When Sc2La2O5 (Imma) is calculated with r²SCAN, the unit cell volume (Z = 4) is 523.8 Å³ and the volume per atom is 14.55 Å³.
We ran GGA-PBEsol on Sn6S5Se (P2/m) and found that its unit cell volume is 288.2 Å³ and its number of formula units Z is 1.
We ran rev-vdW-DF2 on AgAuYCa (F-43m) and found that its unit-cell volume is 371.8 Å³ and its number of formula units Z is 4.
We ran PET-OMat-S (machine-learned potential) on PbCdS2 (R3m) and found that its conventional cell volume (hexagonal axes, Z = 6) is 734.8 Å³.
When ZrHf2N (C2/m) is calculated with GGA-PBEsol, the unit cell volume (8 atoms) is 137.3 Å³.
We ran PET-OMat-S (machine-learned potential) on MgS (P63mc) and found that its volume of the unit cell is 184.7 Å³ and its number of formula units Z is 4.
When BiAg2Se2 (P-3m1) is calculated with r²SCAN, the unit cell volume (5 atoms) is 122.3 Å³.
When Ga2SeS (Pm) is calculated with r²SCAN+D3(BJ), the unit cell volume is 184.4 Å³ and the number of formula units Z is 2.
When GaInAg2S4 (I-42m) is calculated with GGA-PBEsol, the unit cell volume (16 atoms) is 357.2 Å³ and the volume per atom is 22.33 Å³.
We ran LDA on Al2GaInO6 (Cm) and found that its conventional cell volume is 213.6 Å³ and its number of formula units Z is 2.
When L12 TiIr3 (Pm-3m) is calculated with r²SCAN, the unit cell volume (4 atoms) is 57.11 Å³.
We ran PET-MAD-S 1.6 (machine-learned potential) on TaN (P-62m) and found that its unit cell volume (6 atoms) is 68.71 Å³ and its volume per atom is 11.45 Å³.
We ran r²SCAN+D3(BJ) on LiBGeO4 (I-4) and found that its cell volume V (Z = 2) is 139.5 Å³.
When Ti2BaSb2S (P4/mmm) is calculated with GGA-PBEsol, the conventional cell volume is 141.9 Å³ and the number of atoms in the cell is 6.
We ran PET-OMAD-S (machine-learned potential) on Ga2CaAs2 (R-3m) and found that its unit cell volume (hexagonal axes, Z = 3) is 339.1 Å³.
We ran r²SCAN on Au6SrBa2 (P6/mmm) and found that its conventional cell volume (Z = 1) is 247.3 Å³ and its volume per atom is 27.48 Å³.
We ran r²SCAN on Nb25Ba4O40 (P2/m) and found that its cell volume is 900.5 Å³, its number of atoms in the cell is 69 and its volume per atom is 13.05 Å³.
When Ni5Ag2 (I4/mmm) is calculated with EAM (force field), the unit cell volume is 180.7 Å³, the number of formula units Z is 2 and the volume per atom is 12.90 Å³.
When Na2CuCO7S (P21/m) is calculated with r²SCAN+U, the volume of the conventional unit cell (24 atoms) is 305.8 Å³.
We ran BEEF-vdW on InSn (P21/m) and found that its unit cell volume (4 atoms) is 115.5 Å³.
When Ga2PtRh3 (P2/m) is calculated with optPBE-vdW, the unit cell volume (Z = 1) is 86.99 Å³.
We ran GGA-PBEsol on Ga3InAs4 (P-43m) and found that its unit-cell volume is 191.8 Å³, its number of formula units Z is 1 and its volume per atom is 23.97 Å³.
When molybdenum mononitride (MoN) (P63/mmc) is calculated with r²SCAN-L, the unit cell volume is 80.91 Å³ and the number of atoms in the cell is 8.
When Cu4Ti2Sc (I4/mmm) is calculated with r²SCAN, the unit cell volume (14 atoms) is 201.6 Å³ and the volume per atom is 14.40 Å³.
When CdMgO2 (I-42d) is calculated with r²SCAN, the unit cell volume (16 atoms) is 221.4 Å³.
We ran r²SCAN on Al2ZnGeO6 (P-6m2) and found that its volume of the unit cell is 103.9 Å³, its number of formula units Z is 1 and its volume per atom is 10.39 Å³.
We ran r²SCAN on CaGeN2 (R-3m) and found that its unit cell volume (hexagonal axes) is 213.9 Å³ and its number of atoms in the cell is 12.
When RhAg2KCl8 (P-1) is calculated with r²SCAN+rVV10, the cell volume V (12 atoms) is 281.0 Å³ and the volume per atom is 23.42 Å³.
We ran r²SCAN on PbPtF6 (R-3m) and found that its unit cell volume (hexagonal axes, 24 atoms) is 326.9 Å³.
We ran HSE on Pb6STe4Se (Cm) (remark: doubtful: the cells may differ in a second way, such as a distortion that only some of them made, so their differences needn't come from the stated change) and found that its volume of the conventional unit cell is 776.1 Å³ and its number of formula units Z is 2.
When WVS4 (Amm2) is calculated with vdW-DF-cx, the unit-cell volume is 208.9 Å³, the number of formula units Z is 2 and the volume per atom is 17.41 Å³.
We ran GGA-PBEsol on NbLaS4 (I41/a) and found that its volume of the unit cell is 576.6 Å³ and its number of formula units Z is 4.